formula  symmetry  system  functional  result
lithium nickel oxide (LiNiO2)  C2/m, No. 12  -  r2SCAN+U  Cv(50 K) 3.6 J/(mol K); Cv(100 K) 20.4 J/(mol K); Cv(200 K) 56.0 J/(mol K); Cv(298 K) 74.8 J/(mol K); Cv(600 K) 92.4 J/(mol K); Cv(1000 K) 96.8 J/(mol K)
Cr3O8Sr2  P-1, No. 2  -  r2SCAN+U  Cv(50 K) 31 J/(mol K); Cv(100 K) 91 J/(mol K); Cv(200 K) 190 J/(mol K); Cv(298 K) 244 J/(mol K); Cv(600 K) 300 J/(mol K); Cv(1000 K) 315 J/(mol K)
Ge2KNa3Zn2  Pm, No. 6  -  r²SCAN  E_hull 22 meV atom⁻¹; E_coh per atom 2.03 eV per atom; total density of states (TDOS) at EF 0.02 per eV per atom; unenhanced Sommerfeld coefficient γ 0.40 mJ/(mol K²); theoretical density 3.17 g/cc
PdRh5Ta6  Immm, No. 71  -  r²SCAN  E_hull 35 meV atom⁻¹; E_coh per atom 7.05 eV per atom; total density of states (TDOS) at EF 0.69 per eV per atom; unenhanced Sommerfeld coefficient γ 19.4 mJ/(mol K²); theoretical density 15.08 g/cc; formation energy with SOC -0.470 eV per atom
Al4FeNiY2  Amm2, No. 38  -  r²SCAN  E_hull 62 meV atom⁻¹; E_coh per atom 4.49 eV per atom; total density of states (TDOS) at EF 0.57 per eV per atom; unenhanced Sommerfeld coefficient γ 10.64 mJ/(mol K²); theoretical density 4.59 g/cc
Ba2TiOF6  Cc  -  a learned potential, harmonic, at constant volume, without any electrons' part, on a structure that the potential relaxed and DFT didn't  lattice specific heat Cv at 298 K (harmonic phonons, ML potential) 213 J/(mol K)
Ba2LaO3  Immm, No. 71  -  r²SCAN  E_hull 60 meV atom⁻¹; E_coh per atom 5.62 eV per atom; total density of states (TDOS) at EF 0.27 per eV per atom; unenhanced Sommerfeld coefficient γ 3.78 mJ/(mol K²); theoretical density 6.53 g/cc
B2Rh5Sc2Ta  P4/mbm, No. 127  -  r²SCAN  E_hull 21 meV atom⁻¹; E_coh per atom 6.41 eV per atom; total density of states (TDOS) at EF 0.31 per eV per atom; unenhanced Sommerfeld coefficient γ 7.3 mJ/(mol K²); theoretical density 9.78 g/cc; formation energy with SOC -0.846 eV per atom
FeRuSnZr  F-43m, No. 216  (110) surface plane, 6.7 Å film  PBEsol+DMFT  Sommerfeld coefficient γ 36.032 mJ/(mol K²)
AlLuNi4  F-43m, No. 216  -  PBEsol+DMFT  Sommerfeld coefficient γ 14.910 mJ/(mol K²)
AsNiSb  Pmn21, No. 31  -  r2SCAN+rVV10, harmonic  highest frequency in the r²SCAN phonon dispersion 269 cm^-1; entropy of lattice vibrations at 298 K at the r2SCAN level 96.9 J/(mol K); r2SCAN most negative phonon frequency (0 if no imaginary modes) 0 cm^-1; one-dimensional root-mean-square displacement of antimony at 0 K from r2SCAN 0.0349 angstrom; antimony phonon band centre ωav (r2SCAN) 134 cm^-1; ⟨F⟩_Sb (r²SCAN) 148 N/m
AlAsO6Zn2  Aem2, No. 39  -  PET-MAD, harmonic, on a structure that the potential relaxed and DFT didn't  edge ratio ν_high/ν_low of the lowest-lying vibrational band gap predicted by an ML potential (1 for a gapless spectrum) 1.06; vibrational zero-point energy calculated with a machine learning force field 73.8 meV atom⁻¹; vibrational entropy at 298 K from a machine-learning potential 173 J/(mol K)